Calculated properties

With r²SCAN+rVV10, we obtain for SnAs2S2 [R-3m] a unit cell volume (hexagonal axes) of 359.2 Å³, a number of atoms in the cell of 15 and a volume per atom of 23.95 Å³.
Calculations on scandium gallium aluminum nitride (ScGaAl2N4) [C2/m] with SevenNet-0 (machine-learned potential) yield a unit cell volume of 151.4 Å³ and a number of formula units Z of 2.
Calculations on Fr3Cs3H2F4 [C2/m] with DFT (PBEsol) yield a cell volume (Z = 2) of 684.2 Å³.
Calculations on hafnium ruthenium nitride (Hf3Ru2N5) [Immm] with SevenNet-l3i5 (machine-learned potential) yield a unit cell volume (Z = 2) of 225.2 Å³ and a volume per atom of 11.26 Å³.